Crystal, Symmetry, System, Method, ⟨δ⟩ relative to Ir metal [mm/s]
Cr2Co3Ir3, Pm, Mössbauer signal from 193Ir nuclei, r2SCAN meta-GGA, 1.07
Ca2Ir3Al9, Cmcm, Mössbauer signal from 193Ir nuclei, r2SCAN meta-GGA, 0.58